{"compound": "monoclinic Ba3CuZn3", "space_group": "C2/m, monoclinic", "method": "DFT-r2SCAN", "N(EF) [per eV per atom]": 0.68}
{"compound": "triclinic YMnW2O8", "space_group": "P1, triclinic", "method": "DFT-r2SCAN", "mean Mn spin magnetic moment including the spin polarization it induces [μ_B]": 4.84}
{"compound": "tetragonal LaBiTe", "space_group": "P4/nmm, tetragonal", "method": "DFT-HSE06", "remark": "doubtful: it includes the strain energy of another functional's geometry", "E_f [eV/atom]": -1.42}
{"compound": "tetragonal CoGe2", "space_group": "P4_2/mnm, tetragonal", "method": "DFT-r2SCAN", "E_f [eV/atom]": 0.06}